We ran r²SCAN on Cu2Be (P4_122) (without spin polarization) and found that its shear modulus is 62 GPa and its Young's modulus is 164 GPa.
We ran r²SCAN on VRe2Ga (P4/mmm) (without spin polarization) and found that its shear modulus is 105 GPa and its Young's modulus is 279 GPa.
When tetragonal Nd2MoO6 (I4_1/acd) is calculated with r2SCAN+rVV10, the shear modulus is 54 GPa and the Young's modulus is 140 GPa.
We ran r2SCAN+U on MnWO3F3 (P1) and found that its shear modulus is 42 GPa and its Young's modulus is 88 GPa.